First-principles data

compound & space group & theory & result \\
\hline
LiGdP$_4$O$_{12}$ & C2/c, no. 15 & r²SCAN shifted to the HSE06 gap & real part of the refractive index for E ∥ b at 589 nm 1.57; RI (589 nm, ⊥ bc plane) 1.57; refractive index at 589 nm for light polarized along c 1.59 \\
AuInZrTe$_3$ & P2$_1$/m, no. 11 & r²SCAN+rVV10 shifted to the HSE06 gap & RI at 589 nm (4° from the c axis) 4.11; real part of the refractive index for E ∥ b at 589 nm 3.89; RI at 589 nm (almost normal to the bc plane) 4.41 \\
double perovskite Eu$_2$NiMnO$_6$ & - & r²SCAN+U shifted to the HSE06 gap & RI at 589 nm (23° from the c axis) 2.90; real part of the refractive index for E ∥ b at 589 nm 2.91; n(589 nm) at 58° from the a axis 3.10 \\
Zr$_3$TeBr$_7$ & P3m1, no. 156 & r²SCAN+rVV10 shifted to the HSE06 gap & n$_o$(589 nm) 2.72; refractive index at 589 nm for light polarized along c 2.63 \\
Y$_3$In$_3$PaSe$_8$ & R-3m, no. 166 & r²SCAN+rVV10 shifted to the HSE06 gap & n$_o$(589 nm) 2.88; refractive index at 589 nm for light polarized along c 3.03 \\
Mg3ReN4 & Pmn21 & r²SCAN shifted to the HSE06 gap & refractive index along the a axis at 589 nm 1.29; real part of the refractive index for E ∥ b at 589 nm 1.69; refractive index at 589 nm for light polarized along c 1.86 \\
CsNaS & P4/nmm & r²SCAN+rVV10 shifted to the HSE06 gap & n$_o$(589 nm) 1.97; refractive index at 589 nm for light polarized along c 1.99 \\
Li$_4$PuO$_4$ & C2/m, no. 12 & r²SCAN shifted to the HSE06 gap & n(589 nm) at 25° from the a axis 1.75; RI at 589 nm (60° from the c axis) 1.87; RI (λ = 589 nm, close to the ac-plane normal) 1.89 \\
Tl5PS4F2 & Amm2 & r²SCAN+rVV10 shifted to the HSE06 gap & refractive index along the a axis at 589 nm 2.78; real part of the refractive index for E ∥ b at 589 nm 2.82; refractive index at 589 nm for light polarized along c 2.68 \\
K$_2$Ca(SeO$_3$)$_2$ & R-3m, no. 166 & r²SCAN shifted to the HSE06 gap & n$_o$(589 nm) 1.80; refractive index at 589 nm for light polarized along c 1.64 \\
C$_9$H$_{11}$ClN$_6$O$_2$ & P2$_1$, no. 4 & r²SCAN+rVV10 shifted to the HSE06 gap & n(589 nm) at 38° from the a axis 1.61; RI at 589 nm (16° from the c axis) 1.93; real part of the refractive index for E ∥ b at 589 nm 1.93 \\
LiLuOSe & P4/nmm, no. 129 & r²SCAN shifted to the HSE06 gap & n$_o$(589 nm) 2.42; refractive index at 589 nm for light polarized along c 2.29 \\